crystal & symmetry & system & method & remark & result \\
\hline
Y4ZnInO & Cmcm & - & r2SCAN & - & ε″ (interband, 3 eV) 7.1; ε″ (interband, 5 eV) 4.7 \\
cubic Ba$_4$InPu$_3$O$_{12}$ & Im$\bar{3}$m, No. 229 & - & HSE06 & - & theoretical band gap 0.00 eV \\
monoclinic Na$_3$Cr$_3$TaS$_8$ & C2/m, No. 12 & - & r2SCAN & - & formation enthalpy -1.22 eV atom⁻¹ \\
VS & P63/mmc & - & r2SCAN shifted to the HSE06 gap & - & n$_∞$ 2.99; ε$_∞$ 8.93; refractive index at 589 nm 3.30; optical birefringence (λ → ∞) 0.228; double refraction for 589 nm light 0.318; Abbe no. 6.5 \\
monoclinic TlPb$_2$MnCl$_8$ & P2/m, No. 10 & - & r2SCAN+U+rVV10 & - & magnetization M 0.00 μ_B/atom \\
Li3PrSb2 & P-3m1 & - & HSE06 & - & intrinsic Seebeck coefficient at 300 K -15 uV/K; intrinsic Seebeck coefficient at 600 K -15 uV/K; intrinsic Seebeck coefficient at 900 K -10 uV/K \\
Fe3Ni2 & P4/mmm & - & HSE06 & doubtful: it includes the strain energy of another functional's geometry & formation enthalpy -0.09 eV atom⁻¹ \\
MgSSe (Se fraction 0.8125)/ZnSeTe (Te fraction 0.5625) heterostructure on a (001) ZnSe$_{0.4375}$Te$_{0.5625}$ substrate & - & - & HSE06 + spin-orbit coupling & - & barrier height for electrons going from the first layer to the second layer -0.119 eV; barrier height for holes going from the first layer to the second layer -1.59 eV; theoretical bandgap of the first layer 3.60 eV; theoretical bandgap of the second layer 1.89 eV \\
tetragonal Zn$_3$BeSe$_4$ & I$\bar{4}$2m, No. 121 & Al$_\text{Zn}$ defect, site 4d at 0 0.5 0.25 & r2SCAN with HSE06 band edges & further charges may be stable & transition level (−/+) above E$_v$ 2.92 eV; transition level (−/+) below E$_c$ 0.06 eV \\
Gd3ZnAlS7 & P63 & - & r2SCAN and HSE06 & - & highest polar LO phonon frequency 485 1/cm \\
orthorhombic Ru$_5$PdGa$_6$(001) surface & Immm, No. 71 & 12.7 Å film & HSE12s & - & WF 4.77 eV \\
tetragonal CsLiSe & P4$_2$/mmc, No. 131 & - & r2SCAN & - & CBM effective mass 0.35 m_e \\